{"formula": "Na2BiCu4O8", "sg": "P2/c", "xc": "r²SCAN", "conventional cell volume (30 atoms) [Å³]": 375.0}
{"formula": "SnGe2O6", "sg": "P-31m", "xc": "LDA", "volume of the conventional unit cell (9 atoms) [Å³]": 89.48}
{"formula": "Ca2CuRh3", "sg": "R-3m", "xc": "PET-OMat-S (machine-learned potential)", "unit cell volume (hexagonal axes, Z = 3) [Å³]": 318.1}
{"formula": "HfPd3Zn2", "sg": "P4/mmm", "xc": "SevenNet-l3i5 (machine-learned potential)", "unit cell volume [Å³]": 96.16, "number of atoms in the cell": 6, "volume per atom [Å³]": 16.03}
{"formula": "Cd2Pb2SSe2Te", "sg": "Amm2", "xc": "PBEsol", "cell volume V [Å³]": 498.2, "number of formula units Z": 2}
{"formula": "Li4Ag3", "sg": "I4/mmm", "xc": "PET-OMAD-S (machine-learned potential)", "cell volume V [Å³]": 215.2, "number of atoms in the cell": 14}
{"formula": "BaBe2ZnB2O6F2", "sg": "P-3", "xc": "PBEsol", "volume of the unit cell (Z = 1) [Å³]": 139.4}
{"formula": "LiBaAgHfS4", "sg": "P-42c", "xc": "MS1", "unit cell volume (Z = 2) [Å³]": 396.7}
{"formula": "Nb2MoZn", "sg": "P4/mmm", "xc": "BLYP", "unit cell volume [Å³]": 69.70, "number of formula units Z": 1, "volume per atom [Å³]": 17.42}
{"formula": "Al4P2AsSb", "sg": "Cm", "xc": "PET-OMat-S (machine-learned potential)", "unit cell volume (16 atoms) [Å³]": 377.6}
{"formula": "KNa7Al8Si8O32", "sg": "P1", "xc": "r²SCAN", "cell volume [Å³]": 721.8, "number of atoms in the cell": 56}
{"formula": "Zn2GeSiN4", "sg": "I-4", "xc": "r²SCAN", "cell volume [Å³]": 172.5, "number of formula units Z": 2}